Simulation summary

## Cr3Si-type Mo<sub>3</sub>Si(100) surface
r2SCAN results
E<sub>vac</sub> − E<sub>F</sub>: 4.4 eV